| formula | symmetry | system | method | enthalpy of formation [eV per atom] |
|---|---|---|---|---|
| AuGa2 | Fm-3m | - | PBE | -0.24 |
| Cs6S4Sr | P63mc | - | r2SCAN | -1.44 |
| CsHf2LaO6 | Cmmm | - | r2SCAN | -3.48 |
| Cl4V | P-43m | - | r²SCAN+rVV10 | -1.45 |
| ZnNiAl4O8 | F-43m | - | r²SCAN+U | -2.86 |
| Al3O2 | R-3m | spin polarization neglected | r2SCAN | -2.01 |
| Al2AsP | R3m | - | r2SCAN | -0.68 |
| N2Sr2Y | P-3m1 | - | PBEsol | -1.06 |